HfPtPd2 in P4/mmm
functional: r²SCAN
resistivity times mean free path, ρλ (in the basal plane): 59.23 10⁻¹⁶ Ω m²
resistivity times mean free path, ρλ (along c): 57.46 10⁻¹⁶ Ω m²

CaCu2Al3 in P6/mmm
functional: PBEsol
resistivity times mean free path, ρλ (in the basal plane): 14.28 10⁻¹⁶ Ω m²
resistivity times mean free path, ρλ (along c): 14.79 10⁻¹⁶ Ω m²
Poisson's ratio (Hill average): 0.207
longitudinal speed of sound in a polycrystal: 6.503 km/s
transverse speed of sound in a polycrystal: 3.952 km/s
elastic Debye temperature: 508.3 K

PtAu2Zn in P4mm
functional: r²SCAN
resistivity times mean free path, ρλ (in the basal plane): 10.39 10⁻¹⁶ Ω m²
resistivity times mean free path, ρλ (along c): 9.805 10⁻¹⁶ Ω m²